Calculated properties

According to DFT-PBEsol, cubic Ru2CoSi (F-43m, no. 216) (remark: another spin order may be lower) has a total magnetization of 2.27 μB per formula unit.

At the r2SCAN+rVV10 level, monoclinic TlAl2As3 (Cc, no. 9) shows a total magnetic moment of 0.00 μB/formula unit.

According to r2SCAN+rVV10, Sr3Zn2P4 (C2/m) has a total spin moment per formula unit of 0.00 μB.

At the DFT-r2SCAN level, Ba2LaAuO6 (C2/m) shows a total magnetic moment of 0.00 μB per formula unit.

At the DFT-r2SCAN level, La3Cu2 (R-3) (remark: the magnetic order is undecided) shows a total spin moment of 0.66 μB per formula unit.

At the r2SCAN+rVV10 level, orthorhombic LaScS3 (Pnma, no. 62) shows a net moment per formula unit of 0.00 μB.

At the DFT-r2SCAN level, monoclinic GdBi2 (C2/m, no. 12) shows a net magnetic moment of 0.00 μB per formula unit.

At the HSE06+D3 level, orthorhombic Rb2CdPb (Cmcm, no. 63) shows a total magnetic moment of 0.00 μB/formula unit.

At the DFT-r2SCAN level, tetragonal Ti2TaSi2 (P4/mbm, no. 127) shows a total magnetic moment per formula unit of 0.00 μB.

At the LDA+U level, tetragonal In2FeF4 (I4/mmm, no. 139) (remark: other calculations of this phase find no net moment) shows a total magnetic moment per formula unit of 4.00 μB.

According to DFT-PBEsol, MnCr2TeO8 (Cmmm) (remark: not the ground state) has a magnetic moment of 7.42 μB per formula unit.

According to r2SCAN+rVV10, La5PdSe4 (I4/mmm) has a net magnetic moment of 0.00 μB per formula unit.

According to r2SCAN+U+rVV10, monoclinic FePdCl6 (C2/c, no. 15) has a magnetic moment of 0.00 μB/formula unit.

At the DFT-r2SCAN level, MoBO4 (I41/amd) shows a net magnetic moment of 0.00 μB/formula unit.

At the DFT-r2SCAN level, SrCuF4 (I4/mcm) shows a total magnetic moment of 0.00 μB per formula unit.

At the DFT-r2SCAN level, monoclinic ZrMoO5 (P2_1/c, no. 14) shows a net magnetic moment of 0.00 μB/formula unit.